{"formula": "Nb6NiRu", "sg": "Pm-3", "xc": "DFT (r2SCAN)", "saturation magnetisation μ_0M_s [T]": 0.026, "spin polarization P at the Fermi energy [%]": 1}
{"formula": "cubic C(110)/Sc4C3(110)", "xc": "r²SCAN+rVV10", "minimum distance across the interface d_min [Å]": 2.19}
{"formula": "Cu2HgGeSe2S2", "sg": "Fmm2", "xc": "r²SCAN with spin–orbit coupling", "remark": "The undoped crystal's own electrons and holes change the coefficient by 10 μV/K or more up to 10¹⁸ per cm³ at 300 K, up to 10¹⁹ at 600 K and up to 10²⁰ at 900 K, and the second set's often at heavier doping and lower temperature too. Those values, of which some even have their sign reversed, hang on the gap, and on giving electrons and holes the same relaxation time. r2SCAN usually makes a gap too narrow. HSE06 gives these bands a gap of 0.81 eV", "Seebeck tensor component Saa at 300 K without doping [μV/K]": -212, "Seebeck tensor component Saa at 600 K without doping [μV/K]": -101, "Seebeck tensor component Saa at 900 K without doping [μV/K]": -88, "b-axis Seebeck coefficient αb (undoped, T = 300 K) [μV/K]": -268, "b-axis Seebeck coefficient αb (undoped, T = 600 K) [μV/K]": -133, "b-axis Seebeck coefficient αb (undoped, T = 900 K) [μV/K]": -111}
{"formula": "Rb2TlAs", "sg": "Amm2", "xc": "hybrid DFT (HSE06)", "calculated E_gap [eV]": 0.68}
{"formula": "Sc5Ir4Ag", "sg": "P4/mmm", "xc": "DFT (r2SCAN)", "shear modulus μ [GPa]": 70.5, "E-modulus [GPa]": 182, "Poisson coefficient": 0.29, "mass per unit volume [g/cc]": 10.6, "bulk modulus [GPa]": 145, "universal anisotropic index": 0.06}
{"formula": "NbMnCo4", "sg": "F-43m", "xc": "r²SCAN with spin–orbit coupling", "spin magnetization [T]": 1.45}
{"formula": "pseudowollastonite-type SrSiO3", "case": "Sr monovacancy, site 4c at 0.25 0.25 0", "xc": "r²SCAN with HSE06 band edges", "remark": "further charges may be stable", "unpaired electron number in the q = -1 state": 1, "unpaired electron number in the q = -2 state": 0.00}
{"formula": "V2Co9Ni", "sg": "P4/mmm", "xc": "DFT (r2SCAN)", "unscreened free-electron (Drude) plasma energy [eV]": 3.58, "lowest plasmon frequency [eV]": 12.23, "plasmonic quality factor −ε1/ε2 at 633 nm": 0.28, "solar absorptance of an opaque sample [%]": 33, "luminous transmittance T_lum for a 10 nm thin film [%]": 13, "width of the hyperbolic frequency range [eV]": 0.00}
{"formula": "MnPS3", "sg": "R-3", "xc": "r²SCAN+rVV10", "shortest P–S distance [Å]": 2.03, "shortest Mn–S distance [Å]": 2.60}
{"formula": "AuAgPd2In", "sg": "R3m", "xc": "WC", "DOS near EF (about ±0.2 eV) [states/eV per atom]": 0.435}
{"formula": "ZnBeSe2", "sg": "Cm", "case": "p-type conduction", "xc": "r²SCAN with spin–orbit coupling", "thermopower at 600 K for a doping level of 1e+18 cm⁻³ [μV/K]": 571, "thermopower at 600 K for a doping level of 1e+19 cm⁻³ [μV/K]": 376, "thermopower at 600 K for a doping level of 1e+20 cm⁻³ [μV/K]": 204, "thermopower at 600 K for a doping level of 1e+21 cm⁻³ [μV/K]": 87}
{"formula": "Mg2Ir3Ge2", "sg": "R-3m", "xc": "DFT (r2SCAN)", "average Bader charge of Mg [e]": 1.59, "average Bader charge of Ir [e]": -1.33, "average Bader charge of Ge [e]": 0.41}
{"formula": "Lu2ZrO5", "sg": "Cmcm", "case": "antisite Zr on the Lu sublattice", "xc": "r²SCAN with HSE06 band edges", "remark": "further charges may be stable", "ε(+/0) − Ev [eV]": 5.00, "Ec − ε(+/0) [eV]": 0.80}
{"formula": "YIn(PO4)2", "sg": "I-4m2", "case": "p-type conduction", "xc": "r²SCAN with spin–orbit coupling", "thermopower at 600 K for a doping level of 1e+18 cm⁻³ [μV/K]": 784, "thermopower at 600 K for a doping level of 1e+19 cm⁻³ [μV/K]": 586, "thermopower at 600 K for a doping level of 1e+20 cm⁻³ [μV/K]": 390, "thermopower at 600 K for a doping level of 1e+21 cm⁻³ [μV/K]": 208}
{"formula": "Mg2Cd3Se5", "sg": "I-4m2", "xc": "the study of doping limits (r²SCAN+rVV10, against HSE06's band edges)", "n-type pinning energy below the CBM [eV]": -0.57, "p-type Fermi level limit above Ev [eV]": 0.10}
{"formula": "HfZrO4", "sg": "Pc", "case": "Sr-Ti pair (Sr_{Hf}–Ti_{Hf}), an ordered alloy", "xc": "DFT (r2SCAN)", "remark": "the host may rearrange around Sr_Hf–Ti_Hf(+1); a lower state of Sr_Hf–Ti_Hf(+1) may be missing; the host may rearrange around Sr_Hf–Ti_Hf(0)", "ε(+/0) − Ev [eV]": 0.08}
{"formula": "YMnTeO6", "sg": "C2/c", "xc": "r²SCAN+U", "maximum magnetic moment on an individual atom [μ_B]": 3.36, "saturation magnetisation μ_0M_s [T]": 0.00, "energy advantage of parallel spin alignment over the best alternative arrangement [meV per magnetic atom]": -1}
{"formula": "Na2Pb2(CO3)3", "sg": "Amm2", "xc": "hybrid DFT (HSE06)", "calculated lowest direct bandgap [eV]": 5.38, "calculated energy gap including spin-orbit interaction [eV]": 4.46, "calculated direct band gap with SOC [eV]": 4.71}
{"formula": "Pb3SnTe4", "sg": "Pm-3m", "case": "tin 3d core state, reference: white tin, in space group 141", "xc": "DFT (r2SCAN)", "initial-state component of the XPS chemical shift [eV]": 0.61}
{"formula": "Ho2Pd2In", "sg": "P4/mbm", "case": "(210) face", "xc": "DFT (r2SCAN)", "surface formation energy [J/m2]": 1.33}
{"formula": "La3Ni2Cu9", "sg": "Immm", "xc": "DFT (r2SCAN)", "formation enthalpy [eV atom⁻¹]": -0.14}
{"formula": "CsIrSe2", "sg": "P-3m1", "case": "on the lattice of CsIrS2", "xc": "AK13", "calculated E_gap [eV]": 1.68}
{"formula": "RaICl", "sg": "Pnma", "xc": "r²SCAN+rVV10", "main component Vzz of the EFG tensor at Cl [×10²¹ V/m²]": 0.85, "Cl-site field-gradient asymmetry parameter": 0.01, "magnitude of the Cl quadrupole coupling constant [MHz]": 1.68, "highest pure quadrupole resonance frequency of chlorine [MHz]": 0.842}
{"formula": "BaTiGe2O7", "sg": "C2", "case": "p-type conduction", "xc": "r²SCAN with spin–orbit coupling", "highest power factor normalised by the relaxation time at 300 K [×10¹⁰ W/(m K² s)]": 13, "highest power factor normalised by the relaxation time at 600 K [×10¹⁰ W/(m K² s)]": 24, "highest power factor normalised by the relaxation time at 900 K [×10¹⁰ W/(m K² s)]": 26}
{"formula": "MgGeAs2", "sg": "I-42d", "case": "interstitial Ge", "xc": "hybrid DFT (HSE06)", "remark": "further charges may be stable", "zero-phonon line for hole capture in charge state +1 [eV]": 0.87, "Franck-Condon shift dFC for capture of a hole by a center of charge +1 [eV]": 0.30, "mean phonon energy ħω for hole capture at q = +1 [meV]": 18, "lower bound on the Huang–Rhys factor S for hole capture in charge state +1": 17.0, "classical barrier ΔEb for non-radiative hole capture in the +1 charge state [eV]": 0.26, "emission peak energy for radiative hole capture in charge state +1 [eV]": 0.57}
{"formula": "BaLa2Ti3O10", "sg": "Cmcm", "xc": "DFT (r2SCAN)", "main component Vzz of the EFG tensor at Ba [×10²¹ V/m²]": -17.9, "Ba-site field-gradient asymmetry parameter": 0.42, "magnitude of the Ba quadrupole coupling constant [MHz]": 102, "highest pure quadrupole resonance frequency of barium [MHz]": 52.5}
{"formula": "ZrV4Ru5", "sg": "P4/mmm", "xc": "r²SCAN with spin–orbit coupling", "magnetic anisotropy constant K [MJ/m³]": 0.035}
{"formula": "BiCu3O2(SeO3)2Cl", "sg": "Pmmn", "xc": "r²SCAN+rVV10", "remark": "without LO-TO splitting", "maximum zone-center phonon frequency (no LO-TO splitting) [cm-1]": 835}
{"formula": "CaAgZn2F8", "sg": "I-4m2", "xc": "DFT (r2SCAN)", "asymptotic Curie temperature [K]": -48}
{"formula": "melt-quenched amorphous Ge24S20Se29Te27", "xc": "DFT (r2SCAN)", "remark": "a learned potential made the glass", "static relative permittivity εr": 11.037}
{"formula": "LaIr3Ge2", "sg": "P6/mmm", "case": "(11-21) surface, ending in half a plane of Ir over LaIr2Ge2", "xc": "DFT (r2SCAN)", "directionally averaged tensile surface stress [N/m]": 2.6}
{"formula": "Ba2AgScO4", "sg": "P4/mmm", "xc": "DFT (r2SCAN)", "cell volume per atom [A^3/atom]": 17.9}